Compound & Space group & Theory & Remark & Result \\
\hline
rhombohedral MgGe4Te2 & R-3m, rhombohedral & r2SCAN+rVV10 & - & unit cell volume (hexagonal axes, Z = 3) 549.8 Å³ \\
tetragonal RhLaSi3 & I4mm, tetragonal & DFT-r2SCAN & - & unit cell volume (Z = 2) 180.0 Å³ \\
B2NP & P-6m2 & GFN1-xTB (tight binding) & doubtful: it relaxed to a cell whose proportions differ from the given one's by over 8% & unit cell volume 51.85 Å³; number of atoms in the cell 4 \\
Ba3Ir4Zn4 & I-43m & DFT-r2SCAN & - & unit cell volume 493.5 Å³; number of atoms in the cell 22; volume per atom 22.43 Å³ \\
hexagonal SnV4N2O & P-6m2, hexagonal & DFT-r2SCAN & - & unit cell volume (Z = 1) 89.05 Å³; volume per atom 11.13 Å³ \\
trigonal AcNaSe2 & P-3m1, trigonal & r2SCAN+rVV10 & - & unit cell volume 123.9 Å³; number of atoms in the cell 4 \\
tetragonal GeSiO4 & P-421m, tetragonal & PET-OMat-S (machine-learned potential) & - & unit cell volume 106.4 Å³; number of formula units Z 2 \\
Sc2TaNbO8 & P1 & DFT-r2SCAN & - & unit cell volume (24 atoms) 283.0 Å³ \\
tetragonal AlGa2Zn & P4/mmm, tetragonal & DFT-r2SCAN & - & unit cell volume (Z = 1) 64.96 Å³; volume per atom 16.24 Å³ \\
monoclinic Hf2SiGeO8 & Cm, monoclinic & DFT-PBE & - & unit cell volume 635.2 Å³; number of formula units Z 2 \\
orthorhombic Sn2ZnNa2S6 & Fdd2, orthorhombic & r2SCAN+rVV10 & - & unit cell volume 2209 Å³; number of atoms in the cell 88 \\
C15 Bi2Cs & - & LAK & - & unit cell volume 1007 Å³; number of formula units Z 8 \\